Computed values

Sc<sub>5</sub>S<sub>2</sub>(100) surface in No. 15, film thickness 14.5 Å; HSE06; work function φ 3.46 eV
SnPb<sub>3</sub>Te<sub>4</sub> in No. 12, (001) biaxial strain, ε = +0.5%; r2SCAN; theoretical band gap E<sub>g</sub> 0.78 eV
KRu3Mo2O14 in R-3m; r2SCAN+U (remark: the magnetic order is undecided); maximum local magnetic moment 1.02 μ_B; μ<sub>0M</sub> 0.06 T; unsigned degree of spin polarisation at E<sub>F</sub> 18 %; energy by which FM order is favored over the best competing order -102 meV per magnetic atom
GaNi<sub>2</sub>Ti<sub>2</sub> in No. 127; r2SCAN; N(E<sub>F</sub>) 0.52 per eV per atom
Ti6RhBi2 in P-62m; r2SCAN; C<sub>11</sub> 170 GPa; C<sub>12</sub> 103 GPa; C<sub>13</sub> 69.3 GPa; C<sub>33</sub> 147 GPa; C<sub>44</sub> 62.7 GPa
YLiS<sub>2</sub> in No. 164; LDA; volume per atom 19.3 A^3/atom
Au<sub>2</sub>Pt<sub>3</sub> in No. 164; PBEsol; density of states within about 0.2 eV of the Fermi energy 0.964 states/eV per atom
Ga<sub>12</sub>NiY<sub>4</sub> in No. 229; r2SCAN; optical reflectivity R at 450 nm 65 %; optical reflectivity R at 550 nm 67 %; optical reflectivity R at 633 nm 65 %; optical reflectivity R at 650 nm 64 %
Au<sub>3</sub>PdTi in No. 8, double counting: fixed, bands: pbesol, kelvin: 600; PBEsol+DMFT at 600 K with a fixed double counting, paramagnetic; paramagnetic DMFT band gap 0.0 eV; DMFT quasiparticle mass enhancement m*/m<sub>b</sub> 1.16; DMFT Sommerfeld coefficient per mole of formula units 4.8 mJ/(mol K²); largest long-time local moment (z component, paramagnetic DMFT) 0.14 μ_B; largest single-axis instantaneous local moment from dynamical mean-field theory 1.64 μ_B
InZnZr<sub>4</sub> in No. 12; r2SCAN; Zr-4d N(E<sub>F</sub>) per eV per Zr atom 0.80; Zn-3d N(E<sub>F</sub>) per eV per Zn atom 0.013; In-5s N(E<sub>F</sub>) per eV per In atom 0.025; In-5p N(E<sub>F</sub>) per eV per In atom 0.45
AuKS in No. 62; WC (remark: doubtful: it includes the strain energy of another functional's geometry); ΔH<sub>f</sub> -0.73 eV atom⁻¹
ZnMnSe<sub>2</sub> in No. 166; MACE-MPA-0 (machine-learned potential) (remark: not the ground state); ΔH<sub>f</sub> -0.43 eV atom⁻¹
WTlNaCl<sub>6</sub> in No. 163; r2SCAN+U+rVV10 shifted to the HSE06 gap; ordinary refractive index at 589 nm 2.01; refractive index along the c axis at 589 nm 2.06
ScCoPtAl in F-43m; r2SCAN; Co-projected spin moment magnitude from a calculation with spin-orbit coupling 1.53 μ_B
chalcopyrite ZnGeP2 in I-42d; r2SCAN+SOC; conductivity-to-relaxation-time ratio (undoped, a direction, 900 K) 0.0018 ×10¹⁸ per Ω m s; undoped electrical conductivity over relaxation time along the c axis at 900 K 0.0021 ×10¹⁸ per Ω m s
Au2I3Br in P-1; r2SCAN+rVV10; bulk modulus K 14 GPa
Ca<sub>5</sub>Al<sub>6</sub>O<sub>14</sub> (pentacalcium trialuminate) in No. 36; r2SCAN; static ε<sub>r</sub> 9.6
MnGeB<sub>2</sub>O<sub>6</sub> in No. 148; r2SCAN+U shifted to the HSE06 gap; energy at which direct absorption first reaches 1 per micrometre 5.31 eV; theoretical onset energy in excess of the band gap E<sub>g</sub> 0.23 eV; energy at which direct absorption first reaches 10 per micrometre 6.15 eV; α at 589 nm (direct transitions only) 0.00 per μm; ideal solar cell efficiency for a 0.5 μm thick absorber with direct absorption only 0.0 %
Ba<sub>0.5</sub>Pb<sub>0.5</sub>HfO<sub>3</sub>/LaSc<sub>0.5</sub>In<sub>0.5</sub>O<sub>3</sub> interface on Ca<sub>0.5</sub>Pb<sub>0.5</sub>ZrO<sub>3</sub>(001); a dielectric-dependent hybrid+SOC (remark: this method failed a lab check: barrier for electrons); band offset CBM(LaSc<sub>0.5</sub>In<sub>0.5</sub>O<sub>3</sub>) − CBM(Ba<sub>0.5</sub>Pb<sub>0.5</sub>HfO<sub>3</sub>) 2.047 eV
TaSrGe<sub>3</sub> in No. 194; r2SCAN; EFG V<sub>zz</sub> (Sr) 1.08 ×10²¹ V/m²; asymmetry parameter of the electric field gradient at Sr 0.00; magnitude of the Sr quadrupole coupling constant 7.99 MHz; highest nuclear quadrupole resonance frequency of strontium 1.33 MHz; EFG V<sub>zz</sub> (Ta) -18.1 ×10²¹ V/m²; asymmetry parameter of the electric field gradient at Ta 0.00
Fe3O4 in P2/m; r2SCAN+U; hole effective mass along the b axis 2.1 m₀; effective hole mass parallel to a 2.5 m₀; hole mass parallel to the c-axis 40 m₀
RbNbO<sub>3</sub> (rubidium niobate) in No. 9; DD-r2SCANH with spin-orbit coupling; theoretical band gap E<sub>g</sub> 5.59 eV
Ba<sub>5</sub>SbI<sub>4</sub> in No. 87; a learned potential, harmonic, on a structure that the potential relaxed and DFT didn't; frequency of the softest zone-centre optic mode with a machine-learning interatomic potential (negative when imaginary) 27 1/cm; ML-potential frequency of the top Gamma-point phonon excluding the LO shift 130 1/cm; minimum phonon frequency over cell-doubling q-points with a machine-learned interatomic potential (negative values denote imaginary frequencies) 10 1/cm; imaginary soft-mode frequency from an ML potential (most negative value, 0 if none) 0 1/cm; highest phonon wavenumber calculated with a machine-learning force field 130 1/cm; average phonon frequency from a machine-learning interatomic potential 78 1/cm
FrPdPo in C2/m; r2SCAN+rVV10; Pd 4d PDOS per atom integrated over occupied states 9.4; centre of gravity of the occupied Pd 4d states with respect to the Fermi energy -2.30 eV; Po 6p PDOS per atom integrated over occupied states 4.6; centre of gravity of the occupied Po 6p states with respect to the Fermi energy -2.38 eV